Calculated properties

| Formula | Symmetry | Method | Energy above the ground-state hull [meV per atom] | Energy of cohesion [eV/atom] | D_calc [g/cm^3] | Formation enthalpy with spin-orbit coupling [eV/atom] |
|---|---|---|---|---|---|---|
| TlPuHF6 | No. 1 | DFT-r2SCAN | 84 | 4.36 | 6.23 | -2.919 |